At the r²SCAN level, TaRuSb (space group F-43m) shows a centre of the filled Ru d states of -2.46 eV.